According to r²SCAN+rVV10, C₁₃H₈Cu₂N₃O₄ (space group Cc) has an effective mass of electrons along the crystallographic a axis of 24 m_e.